Simulation summary

| crystal | space group | system | method | result |
|---|---|---|---|---|
| Rb4BeP2 | - | (11-20) film, about 9 Å thick (on the ordered crystal's own axes) | DFT-PBEsol | a-axis lattice constant 9.176 Å; b 9.947 Å; average distance from each atom to its closest neighbor 2.726 Å; thickness t measured between outermost atomic centres 5.988 Å |
| HgAg5Ti | Pmma, #51 | - | DFT-r2SCAN | mass density 10.49 g/cm³; E_compound − E_competing phases 24 meV/atom; cohesive energy 2.80 eV atom⁻¹; N(EF) 0.32 per eV per atom |